Q: What does r2SCAN+U give for KNa2CoO4 [I-42m]?
A: The total spin moment per formula unit is 0.00 μB.

Task: estimate the DFT (r2SCAN) result for Sm2MgS4 [Fd-3m] (remark: 4f moments left out).
Answer: magnetic moment 0.00 μB per formula unit

Task: estimate the DFT-PBEsol result for Zr3GeO8 [I-42m].
Answer: magnetic moment 0.00 μB/formula unit

Q: What does hybrid DFT (HSE06) give for MnSe [P6_3/mmc] (remark: not the ground state)?
A: The net moment is 4.93 μB/formula unit.

Q: What does DFT (r2SCAN) give for ScTaC [Pmmn]?
A: The total spin moment is 0.00 μB/formula unit.

Task: estimate the DFT (LDA) result for AuMnAs [P4/nmm] (remark: not the ground state).
Answer: net moment per formula unit 0.00 μB

Q: What does hybrid DFT (HSE06) give for CoPtMn2 [I-4m2] (remark: another spin order may be lower)?
A: The magnetic moment per formula unit is 10.69 μB.

Task: estimate the DFT (r2SCAN) result for scheelite-type EuWO4.
Answer: net moment m per formula unit 7.00 Bohr magnetons

Task: estimate the DFT (r2SCAN) result for Hf2SiO6 [P312].
Answer: net moment 0.00 μB/formula unit

Task: estimate the DFT (r2SCAN) result for Ti3NbIr2 [P4mm].
Answer: magnetic moment 0.00 μB/formula unit

Task: estimate the OFR2 result for CrCo5 [P1] (remark: doubtful; another spin order may be lower).
Answer: magnetic moment 4.80 μB/formula unit

Task: estimate the DFT (r2SCAN) result for KLaGeSe4 [P21].
Answer: magnetic moment per formula unit 0.00 μB

Task: estimate the DFT-PBEsol result for VZr2NbO8 [I-4] (remark: another spin order may be lower).
Answer: magnetic moment per formula unit 2.00 μB

Task: estimate the DFT (r2SCAN) result for MgNb6In [Pm-3].
Answer: total magnetic moment per formula unit 0.00 μB

Q: What does revPBE+D3 give for MgCr2O4 [Cmcm] (remark: in its own antiferromagnetic order)?
A: The total spin moment per formula unit is 0.00 μB.

Task: estimate the DFT (r2SCAN) result for YB3C3 [Cmme].
Answer: net magnetic moment 0.00 μB per formula unit

Task: estimate the DFT (r2SCAN) result for PbSn3O8 [P2/m].
Answer: net moment m per formula unit 0.00 Bohr magnetons

Task: estimate the DFT (r2SCAN) result for LuNiH3 [Cmcm] (remark: the magnetic order is undecided).
Answer: total magnetic moment 0.74 μB/formula unit

Task: estimate the HSE12 result for U3Pd2PtIn3 [P-6] (remark: another spin order may be lower).
Answer: total spin moment 6.92 μB/formula unit

Q: What does optPBE-vdW give for Cd2MnCl6 [P-31m] (remark: another spin order may be lower)?
A: The total spin moment is 5.00 μB per formula unit.

Q: What does DFT (r2SCAN) give for NaCa3Ni4H12 [Im-3m] (remark: the magnetic order is undecided)?
A: The total magnetic moment is 0.00 μB per formula unit.

Q: What does DFT-PBE give for CrTiN2 [Pmm2]?
A: The net moment m per formula unit is 0.00 Bohr magnetons.

Task: estimate the DFT (r2SCAN) result for NbVF6 [P-1].
Answer: magnetic moment per formula unit 4.0 μB

Q: What does DFT-PBE give for VPtSe2Te2 [Pm] (remark: another spin order may be lower)?
A: The magnetic moment is 1.05 μB per formula unit.

Task: estimate the DFT-PBEsol result for hexagonal TaB2.
Answer: magnetic moment 0.00 μB per formula unit

Q: What does DFT (r2SCAN) give for Na2MnReO6 [P-1]?
A: The total spin moment per formula unit is 0.00 μB.

Task: estimate the r2SCAN+rVV10 result for CaTl3 [Pm-3m].
Answer: net moment per formula unit 0.00 μB

Task: estimate the DFT (r2SCAN) result for MnI2·2H2O [C2/m] (remark: the magnetic order is undecided).
Answer: net magnetic moment 5.00 μB per formula unit

Task: estimate the r2SCAN+U result for Li4Fe3MoO8 [R-3m].
Answer: net magnetic moment 0.00 μB per formula unit

Task: estimate the DFT (r2SCAN) result for LiCu2P2 [I4/mmm].
Answer: magnetic moment 0.00 μB per formula unit

Q: What does DFT (r2SCAN) give for BaWF8 [Pmmn]?
A: The magnetic moment is 0.00 μB per formula unit.

Task: estimate the DFT (r2SCAN) result for LaB12 [Fm-3m].
Answer: total spin moment per formula unit 0.00 μB